Computed values

Crystal & Symmetry & System & Functional & Result \\
\hline
ruthenium tetroxide (RuO₄) & C2/c & under biaxial strain of +2% in the (001) plane & HSE06+D3 & longest O bond length in the first coordination shell 1.671 angstrom; ε_⊥ (normal to the (001) plane) -0.929 % \\
Ca₂InSbO₆ & C2/m & under biaxial strain of +0.8% in the (100) plane & r2SCAN & longest O bond length in the first coordination shell 2.437 angstrom; ε_⊥ (normal to the (100) plane) -0.614 % \\
AgNCO & Cmcm & under biaxial strain of -2% in the (100) plane & r2SCAN+D3(BJ) & longest O bond length in the first coordination shell 1.230 angstrom \\